scandium trialuminide (ScAl3) in P6_3/mmc by DFT-r2SCAN → unscreened free-carrier plasma energy ħω_p 4.99 eV, lowest plasmon excitation energy 15.49 eV, localized surface plasmon resonance quality factor −ε1/ε2 at 633 nm 0.05, solar absorptance of an opaque sample 39 %, luminous transmittance of a 10 nm thick film 16 %, hyperbolic bandwidth 0.00 eV